Computed values

Within DFT (r2SCAN), the Mn-Au compound MnAu3 (#139) is found to have a plasma frequency of 5.10 eV, a rms Fermi velocity of 7.93 ×10⁵ m/s, a resistivity times mean free path of 15.8 ×10⁻¹⁶ Ω m², a lowest plasma frequency of 3.66 eV, a highest plasma frequency of 5.69 eV and a resistivity times mean free path along best axis of 13.0 ×10⁻¹⁶ Ω m². Within DFT (r2SCAN), CoRuS4 (P21/c) is found to have a plasma frequency of 1.62 eV, a rms Fermi velocity of 2.82 ×10⁵ m/s, a resistivity times mean free path of 55.4 ×10⁻¹⁶ Ω m², a lowest plasma frequency of 1.43 eV, a highest plasma frequency of 1.81 eV and a resistivity times mean free path along best axis of 47.5 ×10⁻¹⁶ Ω m². Within DFT (r2SCAN), B6Ba7O18Tl (#148) is found to have a plasma frequency of 0.43 eV, a rms Fermi velocity of 0.49 ×10⁵ m/s, a resistivity times mean free path of 146 ×10⁻¹⁶ Ω m², a lowest plasma frequency of 0.27 eV, a highest plasma frequency of 0.49 eV and a resistivity times mean free path along best axis of 117 ×10⁻¹⁶ Ω m². Within DFT (r2SCAN), WNi2Ir (Pmmn) is found to have a plasma frequency of 3.77 eV, a rms Fermi velocity of 3.08 ×10⁵ m/s, a resistivity times mean free path of 12.0 ×10⁻¹⁶ Ω m², a lowest plasma frequency of 2.85 eV, a highest plasma frequency of 4.56 eV and a resistivity times mean free path along best axis of 9.09 ×10⁻¹⁶ Ω m². Within DFT (r2SCAN), the Hf-Ni-Ga compound HfNi4Ga3 (#123) is found to have a plasma frequency of 5.01 eV, a rms Fermi velocity of 5.15 ×10⁵ m/s, a resistivity times mean free path of 10.4 ×10⁻¹⁶ Ω m², a lowest plasma frequency of 4.92 eV, a highest plasma frequency of 5.18 eV and a resistivity times mean free path along best axis of 9.76 ×10⁻¹⁶ Ω m². Within DFT (r2SCAN), the Ba-In-Ga compound BaIn3Ga (#107) is found to have a plasma frequency of 3.77 eV, a rms Fermi velocity of 8.63 ×10⁵ m/s, a resistivity times mean free path of 31.7 ×10⁻¹⁶ Ω m², a lowest plasma frequency of 2.67 eV, a highest plasma frequency of 4.21 eV and a resistivity times mean free path along best axis of 26.1 ×10⁻¹⁶ Ω m². Within DFT (r2SCAN), Zr2Rh5Pt (Pbam) is found to have a plasma frequency of 5.27 eV, a rms Fermi velocity of 5.02 ×10⁵ m/s, a resistivity times mean free path of 9.52 ×10⁻¹⁶ Ω m², a lowest plasma frequency of 5.02 eV, a highest plasma frequency of 5.62 eV and a resistivity times mean free path along best axis of 8.60 ×10⁻¹⁶ Ω m². Within DFT (r2SCAN), the Ca-Y-In compound CaYIn6 (#123) is found to have a plasma frequency of 6.18 eV, a rms Fermi velocity of 9.00 ×10⁵ m/s, a resistivity times mean free path of 12.3 ×10⁻¹⁶ Ω m², a lowest plasma frequency of 6.05 eV, a highest plasma frequency of 6.43 eV and a resistivity times mean free path along best axis of 11.6 ×10⁻¹⁶ Ω m².